Calculated properties

strontium titanium bismuth oxide (SrTi2Bi2O) [P4/mmm, no. 123] by r²SCAN → unit cell volume (6 atoms) 139.1 Å³, volume per atom 23.18 Å³
sodium gallium telluride (NaGaTe2) [Pna2_1, no. 33] by r2SCAN+rVV10 → volume of the unit cell 500.8 Å³, number of formula units Z 4
InAl2BN4 [Pm, no. 6] by PBE → unit cell volume (Z = 1) 85.10 Å³
magnesium gallium aluminum oxide (Mg2Ga3AlO8) [R3m, no. 160] by r²SCAN → volume of the conventional unit cell (hexagonal axes) 422.1 Å³, number of formula units Z 3
gold aluminum selenide (AuAlSe2) [I-42d, no. 122] by r²SCAN → unit cell volume (Z = 4) 387.4 Å³
S [C222_1, no. 20] by rev-vdW-DF2 → cell volume 192.7 Å³, number of atoms in the cell 8, volume per atom 24.09 Å³
La2H5 [R-3m] by r2SCAN+rVV10 → volume of the conventional unit cell (hexagonal axes) 563.2 Å³, number of formula units Z 6
Ge4SSe3 [P2_1/m, no. 11] by rVV10 → unit cell volume 390.1 Å³, number of atoms in the cell 16
thallium sulfide (Tl2S) [P-3m1, no. 164] by HSE06+D3 → conventional cell volume 86.91 Å³, number of formula units Z 1
Mn-Ga compound Mn8Ga [I4/mmm, no. 139] by MACE-MPA-0 (machine-learned potential) → unit-cell volume (Z = 2) 208.3 Å³
Rh-Pd-Al compound RhPd2Al3 [P4/mmm, no. 123] by r²SCAN → conventional cell volume 83.28 Å³, number of atoms in the cell 6
Pd5SnAs [P4/mmm] by r²SCAN → cell volume V (7 atoms) 113.8 Å³
titanium germanide (Ti5Ge3) [P6_3/mcm, no. 193] by LAK → cell volume V 263.0 Å³, number of formula units Z 2
Pd-Ag-Bi compound Pd2AgBi [Fm-3m, no. 225] by r2SCAN+rVV10 → unit cell volume (Z = 4) 285.9 Å³
GeSiSe4 [C2/m, no. 12] by r2SCAN+rVV10 → unit cell volume 643.7 Å³, number of atoms in the cell 24, volume per atom 26.82 Å³
lithium strontium niobium oxide (LiSr3NbO6) [R-3c, no. 167] by r²SCAN → unit-cell volume (hexagonal axes) 929.3 Å³, number of atoms in the cell 66
α-PbO2-type GeO2 [Pbcn, no. 60] by PBEsol → volume of the unit cell 110.8 Å³, number of formula units Z 4, volume per atom 9.236 Å³
cadmium tungsten molybdenum nitride (Cd2WMoN4) [P-6m2, no. 187] by PBEsol → volume of the unit cell 89.35 Å³, number of formula units Z 1
sodium copper sulfide (NaCu4S4) [P-3m1, no. 164] by PBEsol → cell volume (9 atoms) 147.3 Å³
CsKMg2SbAs [Imm2, no. 44] by BEEF-vdW → unit cell volume 808.9 Å³, number of formula units Z 4
Sr-Co-Al-Ga compound SrCo3AlGa [P6_3/mmc, no. 194] by SevenNet-0 (machine-learned potential) → cell volume (12 atoms) 192.1 Å³, volume per atom 16.01 Å³
CuHgSBr [Pmma] by HSE06+D3 → volume of the conventional unit cell (16 atoms) 372.6 Å³
C5H12N2S [P2_1/c, no. 14] by LDA → conventional cell volume (Z = 4) 632.6 Å³, volume per atom 7.908 Å³
RbInP [C2/m] by LDA → volume of the conventional unit cell 325.2 Å³, number of formula units Z 4